DFT-r2SCAN gives a neutral H interstitial in In7P3As4 (Imm2) (28-atom cell) a max. displacement of host atoms of 0.510 Å.
DFT-r2SCAN gives neutral palladium on the lanthanum site (15-fold site) in intermetallic La3Pd (No. 63) (24-atom simulation cell) a max. displacement of host atoms of 0.809 Å.